| Compound | Method | Remark | Result |
|---|---|---|---|
| Fm-3m NdS(100) on P42/mnm TiO2(100) | r²SCAN+rVV10 with HSE06 band edges | this method failed a lab check: a barrier's change between two metals on one substrate; 4f levels left out | electron injection barrier 0.469 eV; hole injection barrier 2.91 eV |
| PdSn/Ge(110) metal-semiconductor junction | r²SCAN with HSE06 band edges | this method failed its lab check | electron injection barrier 0.63 eV; hole injection barrier 0.02 eV |
| Pnnm CuSe2(010) on Pnma Rb2ZnCl4(010) | r²SCAN+rVV10 with HSE06 band edges | this method failed a lab check: a barrier's change between two metals on one substrate | electron injection barrier 3.07 eV; hole injection barrier 2.89 eV |
| CoAl(110)–BaO(001) interface | r²SCAN+rVV10 with HSE06 band edges | - | electron injection barrier 1.80 eV |